Calculated properties

PBE+D3(BJ) predicts that monoclinic NbSnSe2S2 (space group No. 10) has a mean S–neighbor distance (3 nearest neighbors) of 2.550 Å and a mean Se–neighbor distance (3 nearest neighbors) of 2.676 Å.